First-principles data

At the HSE level, Zn-site Pm in Zn₃BeTe₄ in I4̄2m (2a (0, 0, 0)) (remark: 4f levels left out) shows a trap level Et − Ev (0/1+) of 1.91 eV, a trap depth Ec − Et (0/1+) of 0.87 eV, a trap level Et − Ev (1-/0) of 2.31 eV, a trap depth Ec − Et (1-/0) of 0.47 eV, a trap level Et − Ev (2-/1-) of 2.75 eV and a trap depth Ec − Et (2-/1-) of 0.04 eV.
According to r²SCAN with HSE06 band edges, Se on Sb's site in Ti2Pd2AlSb in I-42d (remark: further charges may be stable) has a trap level Et − Ev (0/1+) of 0.85 eV and a trap depth Ec − Et (0/1+) of 0.02 eV.
At the r²SCAN with HSE06 band edges level, La-site Ni in LaSeF in P6₃/mmc shows a trap level Et − Ev (1-/0) of 0.31 eV, a trap depth Ec − Et (1-/0) of 2.31 eV, a trap level Et − Ev (2-/1-) of 2.02 eV and a trap depth Ec − Et (2-/1-) of 0.60 eV.
At the r²SCAN with HSE06 band edges level, Sr-site La in SrMgSi in Pnma shows a trap level Et − Ev (0/1+) of 0.35 eV and a trap depth Ec − Et (0/1+) of 0.01 eV.
According to DD-RSH-CAM, a missing O atom in Cs₃Y(PO₄)₂ in P2₁ (2a (0.43, 0.32, 0.99)) (remark: further charges may be stable) has a trap level Et − Ev (0/2+) of 4.86 eV and a trap depth Ec − Et (0/2+) of 3.95 eV.
According to r²SCAN+rVV10 with HSE06 band edges, Mo-site Nb in W₂MoSe₂S₄ in P6̄m2 has a trap level Et − Ev (1-/0) of 0.11 eV and a trap depth Ec − Et (1-/0) of 1.37 eV.
At the r²SCAN+rVV10 with HSE06 band edges level, Te-site N in Al₂TeSe₂ in I4₁md shows a trap level Et − Ev (1-/0) of 1.05 eV and a trap depth Ec − Et (1-/0) of 2.23 eV.
At the r²SCAN with HSE06 band edges level, Si-site P in two-layer pseudowollastonite (CaSiO₃) (4e Wyckoff site, (x, y, z) = (0, 0.84, 0.25)) shows a trap level Et − Ev (1-/1+) of 4.78 eV and a trap depth Ec − Et (1-/1+) of 1.76 eV.
According to DD-RSH-CAM, Y-site Zr in Y₃CuSiS₇ in P6₃ (remark: further charges may be stable) has a trap level Et − Ev (0/1+) of 2.20 eV and a trap depth Ec − Et (0/1+) of 0.92 eV.
At the r²SCAN with HSE06 band edges level, C on N's site in BeGeN2 in I-42d shows a trap level Et − Ev (0/1+) of 0.55 eV, a trap depth Ec − Et (0/1+) of 3.91 eV, a trap level Et − Ev (1-/0) of 1.61 eV and a trap depth Ec − Et (1-/0) of 2.85 eV.
According to HSE, Te vacancy in SrSnTeO6 in P312 has a trap level Et − Ev (2+/3+) of 0.58 eV, a trap depth Ec − Et (2+/3+) of 4.01 eV, a trap level Et − Ev (2-/1-) of 3.20 eV, a trap depth Ec − Et (2-/1-) of 1.39 eV, a trap level Et − Ev (3-/2-) of 4.01 eV and a trap depth Ec − Et (3-/2-) of 0.59 eV.
According to r²SCAN with HSE06 band edges, a missing Mg atom in calcite-type MgCO₃ (remark: further charges may be stable) has a trap level Et − Ev (2-/1-) of 2.75 eV and a trap depth Ec − Et (2-/1-) of 4.41 eV.
At the r²SCAN with HSE06 band edges level, a Se antisite on the Zn site in ordered ZnSe₀.₅S₀.₅ in R3m (3a (0, 0, 0)) (remark: further charges may be stable) shows a trap level Et − Ev (1+/2+) of 0.29 eV, a trap depth Ec − Et (1+/2+) of 2.32 eV, a trap level Et − Ev (0/1+) of 0.67 eV, a trap depth Ec − Et (0/1+) of 1.95 eV, a trap level Et − Ev (2-/0) of 1.83 eV and a trap depth Ec − Et (2-/0) of 0.78 eV.
At the HSE level, F-site O in CdSnF₆ in R3̄ shows a trap level Et − Ev (0/1+) of 1.67 eV, a trap depth Ec − Et (0/1+) of 4.58 eV, a trap level Et − Ev (1-/0) of 4.22 eV and a trap depth Ec − Et (1-/0) of 2.04 eV.
According to r²SCAN with HSE06 band edges, Sn-site Mn in AlSnSbO₆ in P3̄1c (remark: further charges may be stable) has a trap level Et − Ev (0/1+) of 0.90 eV, a trap depth Ec − Et (0/1+) of 2.67 eV, a trap level Et − Ev (2-/1-) of 3.52 eV and a trap depth Ec − Et (2-/1-) of 0.04 eV.
According to HSE, a missing S atom in BaYAuS₃ in Cmcm (on the 8f position with (x, y, z) = (0, 0.37, 0.55)) (remark: further charges may be stable; By its imaginary polar vibration the perfect crystal would distort at 0 K, and these numbers are for the undistorted form) has a trap level Et − Ev (0/2+) of 0.74 eV and a trap depth Ec − Et (0/2+) of 1.74 eV.